## rhombohedral LaBi$_3$Ge$_3$Se$_9$S$_3$ (R3c)
HSE06 hybrid DFT results
remark: with a line 85% as strong at 94 cm⁻¹
HSE06 main Raman peak position in the region above 50 cm⁻¹: 164 cm^-1